r2SCAN predicts that La5Rh2Au5 in C2/m has an electric field gradient V_zz at Rh of -12.8 ×10²¹ V/m² and a Rh-site field-gradient asymmetry parameter of 0.72.
r2SCAN gives Fe₂CoPt₉ in P4/mmm, #123 an electric field gradient V_zz at Fe of 1.29 ×10²¹ V/m², a Fe-site field-gradient asymmetry parameter of 0.42, an electric field gradient V_zz at Co of -2.43 ×10²¹ V/m², a magnitude of e²qQ/h at the Co site of 24.7 MHz and a Co NQR frequency ν_NQR (highest line) of 5.23 MHz.
r2SCAN gives PuRuGaH₂ in Cmcm, #63 an electric field gradient V_zz at Ru of 7.75 ×10²¹ V/m², a Ru-site field-gradient asymmetry parameter of 0.85, a magnitude of e²qQ/h at the Ru site of 86.2 MHz, a Ru NQR frequency ν_NQR (highest line) of 23.4 MHz, an electric field gradient V_zz at Ga of -3.69 ×10²¹ V/m² and a Ga-site field-gradient asymmetry parameter of 0.43.
r²SCAN+rVV10 gives ZnC₂S₂O₆F₆ in R3̄, #148 an electric field gradient V_zz at Zn of -0.95 ×10²¹ V/m², a Zn-site field-gradient asymmetry parameter of 0.00, a magnitude of e²qQ/h at the Zn site of 2.81 MHz, a Zn NQR frequency ν_NQR (highest line) of 0.843 MHz, an electric field gradient V_zz at C of -3.07 ×10²¹ V/m² and a C-site field-gradient asymmetry parameter of 0.00.
r2SCAN gives La₃Sc₂Ag₃ in Immm, #71 an electric field gradient V_zz at Sc of -1.07 ×10²¹ V/m², a Sc-site field-gradient asymmetry parameter of 0.15, a magnitude of e²qQ/h at the Sc site of 5.67 MHz and a Sc NQR frequency ν_NQR (highest line) of 1.21 MHz.
r²SCAN+U+rVV10 predicts that Cs₂AgFeCl₆ double perovskite has an electric field gradient V_zz at Fe of 0.194 ×10²¹ V/m², a Fe-site field-gradient asymmetry parameter of 0.00, an electric field gradient V_zz at Cl of 14.6 ×10²¹ V/m², a Cl-site field-gradient asymmetry parameter of 0.00, a magnitude of e²qQ/h at the Cl site of 28.8 MHz and a Cl NQR frequency ν_NQR (highest line) of 14.4 MHz.
r2SCAN predicts that Sc₅WRu₆ in Cmmm, #65 has an electric field gradient V_zz at W of -2.75 ×10²¹ V/m² and a W-site field-gradient asymmetry parameter of 0.97.
r²SCAN+rVV10 predicts that AgAuBi₆ in R3̄, #148 has an electric field gradient V_zz at Ag of 5.58 ×10²¹ V/m², an Ag-site field-gradient asymmetry parameter of 0.00, an electric field gradient V_zz at Bi of -12.6 ×10²¹ V/m², a Bi-site field-gradient asymmetry parameter of 0.65, a magnitude of e²qQ/h at the Bi site of 129 MHz and a Bi NQR frequency ν_NQR (highest line) of 20.8 MHz.
r²SCAN+rVV10 gives BaAgS2 in P4/mmm an electric field gradient V_zz at S of 18.2 ×10²¹ V/m², a S-site field-gradient asymmetry parameter of 0.11, a magnitude of e²qQ/h at the S site of 30.5 MHz and a S NQR frequency ν_NQR (highest line) of 15.3 MHz.
r²SCAN+rVV10 predicts that Cs₃CeAc₃Se₈ in R3̄m, #166 has an electric field gradient V_zz at Ac of 15.8 ×10²¹ V/m² and an Ac-site field-gradient asymmetry parameter of 0.23.
r²SCAN+U+rVV10 gives CdFeI₄ in I4̄, #82 an electric field gradient V_zz at Cd of 0.28 ×10²¹ V/m², a Cd-site field-gradient asymmetry parameter of 0.01, an electric field gradient V_zz at Fe of 19.6 ×10²¹ V/m², a Fe-site field-gradient asymmetry parameter of 0.00, an electric field gradient V_zz at I of -32.8 ×10²¹ V/m² and an I-site field-gradient asymmetry parameter of 0.72.
r2SCAN gives BiTa₃O₉ in P2₁/m, #11 an electric field gradient V_zz at Bi of 15.0 ×10²¹ V/m², a Bi-site field-gradient asymmetry parameter of 0.24, a magnitude of e²qQ/h at the Bi site of 153 MHz and a Bi NQR frequency ν_NQR (highest line) of 25.4 MHz.
r²SCAN+rVV10 predicts that Nd3AgSiSe7 in P63 has an electric field gradient V_zz at Ag of 16.0 ×10²¹ V/m², an Ag-site field-gradient asymmetry parameter of 0.00, an electric field gradient V_zz at Si of -0.89 ×10²¹ V/m² and a Si-site field-gradient asymmetry parameter of 0.00.
r2SCAN gives La₂TiIr₄Si₃ in P4̄m2, #115 an electric field gradient V_zz at La of -6.51 ×10²¹ V/m², a La-site field-gradient asymmetry parameter of 0.93, a magnitude of e²qQ/h at the La site of 32.4 MHz, a La NQR frequency ν_NQR (highest line) of 6.31 MHz, an electric field gradient V_zz at Ti of 2.58 ×10²¹ V/m² and a Ti-site field-gradient asymmetry parameter of 0.00.
r2SCAN gives CuSc₅Se₄ in I4/m, #87 an electric field gradient V_zz at Cu of -4.56 ×10²¹ V/m², a Cu-site field-gradient asymmetry parameter of 0.00, a magnitude of e²qQ/h at the Cu site of 24.3 MHz, a Cu NQR frequency ν_NQR (highest line) of 12.1 MHz, an electric field gradient V_zz at Se of -2.59 ×10²¹ V/m² and a Se-site field-gradient asymmetry parameter of 0.96.
r2SCAN predicts that Ce₃NiPt₂Pb₂Sn in Amm2, #38 has an electric field gradient V_zz at Sn of -8.75 ×10²¹ V/m².